{"compound": "SrAuAl", "space_group": "P4/nmm, no. 129", "method": "r²SCAN", "calculated density [g cm⁻³]": 6.99, "cohesive energy [eV atom⁻¹]": 3.60, "D(EF) [per eV per atom]": 0.523}
{"compound": "HT-lithium cobaltate", "system": "no spin", "method": "r2SCAN+U", "calculated density [g cm⁻³]": 5.10, "lab value": "LiCoO2 (layered rhombohedral, R-3m): density = 5.05 g/cm³"}
{"compound": "FeNiP", "space_group": "P-62m, no. 189", "method": "r²SCAN", "calculated density [g cm⁻³]": 7.12, "D(EF) [per eV per atom]": 0.49}
{"compound": "LiLuO2", "space_group": "I4_1/amd, no. 141", "method": "r²SCAN", "calculated density [g cm⁻³]": 7.50, "decomposition energy ΔEd (compound minus competing phases) [meV atom⁻¹]": 7, "cohesive energy [eV atom⁻¹]": 6.07}
{"compound": "SiO2 (silicon(IV) oxide)", "space_group": "Ama2, no. 40", "method": "r²SCAN", "calculated density [g cm⁻³]": 2.20, "decomposition energy ΔEd (compound minus competing phases) [meV atom⁻¹]": 7, "cohesive energy [eV atom⁻¹]": 6.46, "lab value": "SiO2 (hexagonal): density = 2650 kg/m³, or 2.65 g/cm³ (298 K); SiO2 (phase not stated): cohesive energy = 1864.9 kJ/mol, or 6.4428 eV per atom (298 K)"}
{"compound": "o-lithium manganese dioxide", "method": "r2SCAN+U", "calculated density [g cm⁻³]": 4.23, "lab value": "density = 4.2 g/cm³ (orthorhombic)"}
{"compound": "BiVO4 (bismuth orthovanadate)", "space_group": "Cc, no. 9", "system": "no spin", "method": "r2SCAN+D3", "calculated density [g cm⁻³]": 7.23, "lab value": "BiVO4 (pucherite, Pbcn): density = 6.69 g/cm³"}
{"compound": "LaPdIn", "space_group": "P-62m, no. 189", "method": "GGA-PBE", "calculated density [g cm⁻³]": 8.11, "cohesive energy [eV atom⁻¹]": 4.23, "D(EF) [per eV per atom]": 0.97}
{"compound": "PtS2Cl6", "space_group": "P-1", "method": "r2SCAN+D4", "calculated density [g cm⁻³]": 3.44, "decomposition energy ΔEd (compound minus competing phases) [meV atom⁻¹]": 55}
{"compound": "Ho2O3 (holmia)", "space_group": "C2/m, no. 12", "method": "HSE06", "calculated density [g cm⁻³]": 9.35, "decomposition energy ΔEd (compound minus competing phases) [meV atom⁻¹]": 45, "lab value": "Ho2O3 (Ia-3): density = 8.41 g/cm³"}
{"compound": "MgTe (magnesium telluride)", "space_group": "Fm-3m, no. 225", "method": "GGA-PBEsol", "calculated density [g cm⁻³]": 4.902, "mean nearest-neighbour (NN) spacing [Å]": 2.952, "unit-cell parameter a [Å]": 5.904, "average nearest-neighbor distance at the 6-coordinate Te site [Å]": 2.952, "lab value": "MgTe (wurtzite, P63mc): density = 3.85 g/cm³"}
{"compound": "Rb6K3Rh2O9", "space_group": "P1, no. 1", "method": "r²SCAN", "calculated density [g cm⁻³]": 3.99, "decomposition energy ΔEd (compound minus competing phases) [meV atom⁻¹]": 66, "cohesive energy [eV atom⁻¹]": 3.38, "D(EF) [per eV per atom]": 0.26}
{"compound": "C5H2N3Cl", "space_group": "Cm", "method": "r2SCAN+D4", "calculated density [g cm⁻³]": 1.64, "decomposition energy ΔEd (compound minus competing phases) [meV atom⁻¹]": 520}
{"compound": "ScCu2Si2", "space_group": "I4/mmm, no. 139", "method": "GGA-PBE", "calculated density [g cm⁻³]": 5.13, "decomposition energy ΔEd (compound minus competing phases) [meV atom⁻¹]": -30, "cohesive energy [eV atom⁻¹]": 4.56, "D(EF) [per eV per atom]": 0.22}
{"compound": "LaZnPb", "space_group": "P6_3/mmc, no. 194", "method": "r²SCAN", "calculated density [g cm⁻³]": 8.38, "decomposition energy ΔEd (compound minus competing phases) [meV atom⁻¹]": -58, "cohesive energy [eV atom⁻¹]": 3.40, "D(EF) [per eV per atom]": 0.09}
{"compound": "BeV4O5", "space_group": "Cm, no. 8", "method": "r²SCAN", "calculated density [g cm⁻³]": 5.13, "cohesive energy [eV atom⁻¹]": 5.90}
{"compound": "Fr2ZrAs2", "space_group": "Pn-3m, no. 224", "method": "r2SCAN+rVV10", "calculated density [g cm⁻³]": 6.23, "decomposition energy ΔEd (compound minus competing phases) [meV atom⁻¹]": 29}
{"compound": "RbK4Bi2", "space_group": "R-3m", "method": "r2SCAN+rVV10", "calculated density [g cm⁻³]": 3.54, "decomposition energy ΔEd (compound minus competing phases) [meV atom⁻¹]": 18, "cohesive energy [eV atom⁻¹]": 1.87}
{"compound": "AgPb2(PO4)2", "space_group": "P-1, no. 2", "method": "r²SCAN", "calculated density [g cm⁻³]": 5.87, "decomposition energy ΔEd (compound minus competing phases) [meV atom⁻¹]": 13, "cohesive energy [eV atom⁻¹]": 4.76}
{"compound": "Co2O(PO4)", "space_group": "I41/amd", "method": "r2SCAN+U", "calculated density [g cm⁻³]": 4.41, "decomposition energy ΔEd (compound minus competing phases) [meV atom⁻¹]": 41, "D(EF) [per eV per atom]": 0.06}
{"compound": "ZnTe (zinc telluride)", "space_group": "F-43m, no. 216", "system": "-0.5% biaxial strain in the (110) plane", "method": "GGA-PBEsol", "calculated density [g cm⁻³]": 5.780, "mean nearest-neighbour (NN) spacing [Å]": 2.619, "shortest Te–neighbor distance in the first coordination shell [Å]": 2.619, "longest center-to-vertex distance in the Te coordination polyhedron [Å]": 2.623, "relative change in the (110) interplanar spacing [%]": 0.428, "lab value": "unstrained ZnTe (sphalerite type, F-43m): density = 5.641 g/cm³ (298 K, X-ray diffraction)"}
{"compound": "LiNiF4", "space_group": "I4_1md, no. 109", "method": "r²SCAN", "calculated density [g cm⁻³]": 3.88, "decomposition energy ΔEd (compound minus competing phases) [meV atom⁻¹]": 10, "cohesive energy [eV atom⁻¹]": 4.01}
{"compound": "CsAlCl4", "space_group": "I-4", "method": "r²SCAN", "calculated density [g cm⁻³]": 2.67, "decomposition energy ΔEd (compound minus competing phases) [meV atom⁻¹]": 9, "cohesive energy [eV atom⁻¹]": 3.66}
{"compound": "ScCuC", "space_group": "Pnma, no. 62", "method": "r²SCAN", "calculated density [g cm⁻³]": 5.87, "decomposition energy ΔEd (compound minus competing phases) [meV atom⁻¹]": 218, "cohesive energy [eV atom⁻¹]": 5.37, "D(EF) [per eV per atom]": 0.04}
{"compound": "BaTaO3", "space_group": "Pm-3m", "method": "r²SCAN", "calculated density [g cm⁻³]": 8.88, "decomposition energy ΔEd (compound minus competing phases) [meV atom⁻¹]": 40, "cohesive energy [eV atom⁻¹]": 6.85, "D(EF) [per eV per atom]": 0.23}
{"compound": "Mg2IrH5", "space_group": "Cmcm, no. 63", "method": "r2SCAN+rVV10", "calculated density [g cm⁻³]": 5.70, "decomposition energy ΔEd (compound minus competing phases) [meV atom⁻¹]": -25, "cohesive energy [eV atom⁻¹]": 3.29}
{"compound": "Cs2NaBAs2", "space_group": "C2/m, no. 12", "method": "r2SCAN+rVV10", "calculated density [g cm⁻³]": 3.73, "cohesive energy [eV atom⁻¹]": 2.98}
{"compound": "YNi2Ge2As", "space_group": "I4/mmm, no. 139", "system": "no spin", "method": "r²SCAN", "calculated density [g cm⁻³]": 7.30, "cohesive energy [eV atom⁻¹]": 4.71, "D(EF) [per eV per atom]": 0.33}
{"compound": "WO(PO4)", "space_group": "P4/n, no. 85", "method": "r²SCAN", "calculated density [g cm⁻³]": 6.13, "decomposition energy ΔEd (compound minus competing phases) [meV atom⁻¹]": 56, "cohesive energy [eV atom⁻¹]": 5.90}
{"compound": "K6MgSi8", "space_group": "R-3c", "method": "r²SCAN", "calculated density [g cm⁻³]": 1.65, "decomposition energy ΔEd (compound minus competing phases) [meV atom⁻¹]": 46, "cohesive energy [eV atom⁻¹]": 3.03}
{"compound": "Sn3Sb2", "space_group": "R-3m, no. 166", "method": "r2SCAN+rVV10", "calculated density [g cm⁻³]": 6.87, "decomposition energy ΔEd (compound minus competing phases) [meV atom⁻¹]": 18, "cohesive energy [eV atom⁻¹]": 3.19, "D(EF) [per eV per atom]": 0.37}
{"compound": "CaTaO3(OH)", "space_group": "Pc, no. 7", "method": "r²SCAN", "calculated density [g cm⁻³]": 5.96, "decomposition energy ΔEd (compound minus competing phases) [meV atom⁻¹]": 7, "cohesive energy [eV atom⁻¹]": 6.22}